Calculated properties

DFT-r2SCAN gives N40Si8Ta27WZn in R3m a cell volume V (hexagonal axes) of 2497 Å³, a number of formula units Z of 3 and a volume per atom of 10.81 Å³.